{"compound": "Sc2Ti2O7", "space_group": "No. 12", "method": "LDA", "cell volume V [Å³]": 276.7, "number of atoms in the cell": 22, "volume per atom [Å³]": 12.58}
{"compound": "LiSbS2", "space_group": "No. 31", "method": "HSE06", "cell volume [Å³]": 193.1, "number of atoms in the cell": 8}
{"compound": "ordered Hf0.75Ti0.25O2", "space_group": "No. 71", "method": "PBE", "unit cell volume (24 atoms) [Å³]": 289.7}
{"compound": "Pd6AgAl2", "space_group": "No. 69", "method": "PET-OMat-S (machine-learned potential)", "unit cell volume [Å³]": 547.0, "number of formula units Z": 4}
{"compound": "CaZn3Ge", "space_group": "No. 99", "method": "PET-OMat-S (machine-learned potential)", "cell volume (5 atoms) [Å³]": 96.16, "volume per atom [Å³]": 19.23}
{"compound": "B2 PdAl", "method": "PBEsol", "cell volume V (2 atoms) [Å³]": 28.26}
{"compound": "KMg2BO3Br2", "space_group": "No. 155", "method": "PBEsol", "unit-cell volume (hexagonal axes) [Å³]": 620.5, "number of formula units Z": 3}
{"compound": "ordered Si0.5Ge0.5", "space_group": "No. 44", "method": "PET-OMat-S (machine-learned potential)", "unit cell volume [Å³]": 263.3, "number of atoms in the cell": 12, "volume per atom [Å³]": 21.95}
{"compound": "InB2P3", "space_group": "Imm2", "method": "PBEsol", "unit cell volume [Å³]": 181.2, "number of formula units Z": 2}
{"compound": "CaPt3B", "space_group": "No. 221", "method": "r2SCAN+rVV10", "volume of the conventional unit cell (Z = 1) [Å³]": 77.70}
{"compound": "PtTiNb2S8", "space_group": "No. 156", "method": "rVV10", "volume of the unit cell (Z = 1) [Å³]": 238.6}
{"compound": "GaSnSbO6", "space_group": "Cm", "method": "HSE06", "cell volume [Å³]": 214.4, "number of formula units Z": 2}
{"compound": "RuRhAl2", "space_group": "No. 123", "method": "PET-OMAD-S (machine-learned potential)", "cell volume V (4 atoms) [Å³]": 52.33}
{"compound": "cubic perovskite RbCdF3", "method": "r2SCAN", "conventional cell volume (5 atoms) [Å³]": 86.30}
{"compound": "ordered Sc0.625Ga0.375N", "space_group": "No. 21", "method": "PBEsol", "unit cell volume [Å³]": 339.9, "number of atoms in the cell": 32}
{"compound": "Rh21NiPt2", "space_group": "No. 71", "method": "PBEsol", "cell volume V [Å³]": 648.9, "number of formula units Z": 2}
{"compound": "Mg2SiGeO6", "space_group": "No. 1", "method": "PBEsol", "cell volume [Å³]": 101.1, "number of atoms in the cell": 10, "volume per atom [Å³]": 10.11}
{"compound": "BiIn3SeTe5", "space_group": "No. 8", "method": "MACE-MPA-0+D3(BJ) (machine-learned potential)", "unit-cell volume (Z = 2) [Å³]": 603.2, "volume per atom [Å³]": 30.16}
{"compound": "Cd4HgSeTe4", "space_group": "I4mm", "method": "PBEsol", "unit cell volume [Å³]": 523.2, "number of atoms in the cell": 20}
{"compound": "Mn2Co3Ge", "space_group": "No. 65", "method": "PBEsol", "unit-cell volume [Å³]": 271.1, "number of atoms in the cell": 24}
{"compound": "AlGaS3", "space_group": "No. 161", "method": "PET-OMat-S (machine-learned potential)", "unit cell volume (hexagonal axes) [Å³]": 543.4, "number of formula units Z": 6, "volume per atom [Å³]": 18.11}
{"compound": "YCu2Si", "space_group": "No. 63", "method": "PET-OMAD-S (machine-learned potential)", "unit cell volume (Z = 4) [Å³]": 252.5, "volume per atom [Å³]": 15.78}
{"compound": "BiP3", "space_group": "No. 146", "method": "PET-OMAD-S (machine-learned potential)", "unit cell volume (hexagonal axes, Z = 3) [Å³]": 278.8}
{"compound": "Sn2Se3Te", "space_group": "No. 31", "method": "r2SCAN+D3(BJ)-ATM", "cell volume V [Å³]": 337.2, "number of formula units Z": 2}
{"compound": "Zr2SiN4", "space_group": "Fd-3m", "method": "r2SCAN", "cell volume (Z = 8) [Å³]": 661.7}
{"compound": "KLiBe2H6", "space_group": "No. 139", "method": "r2SCAN", "unit-cell volume (40 atoms) [Å³]": 445.6}
{"compound": "Fe2InO", "space_group": "I41/amd", "method": "BEEF-vdW", "remark": "not the ground state", "cell volume V (16 atoms) [Å³]": 273.2}
{"compound": "CaMgBiCl", "space_group": "No. 166", "method": "PBEsol+D3(BJ)", "unit cell volume (hexagonal axes) [Å³]": 641.8, "number of atoms in the cell": 24}
{"compound": "Sc3Cu2Cd", "space_group": "P4/mmm", "method": "LDA", "volume of the conventional unit cell [Å³]": 104.5, "number of formula units Z": 1, "volume per atom [Å³]": 17.42}
{"compound": "Sc3PbS", "space_group": "No. 62", "method": "r2SCAN", "volume of the conventional unit cell (Z = 4) [Å³]": 440.2, "volume per atom [Å³]": 22.01}
{"compound": "Hf4InGa", "space_group": "No. 12", "method": "PET-OMat-S (machine-learned potential)", "unit-cell volume [Å³]": 253.7, "number of formula units Z": 2, "volume per atom [Å³]": 21.14}
{"compound": "HgZnO2", "space_group": "R-3m", "method": "MACE-MPA-0+D3(BJ) (machine-learned potential)", "conventional cell volume (hexagonal axes, 12 atoms) [Å³]": 166.1}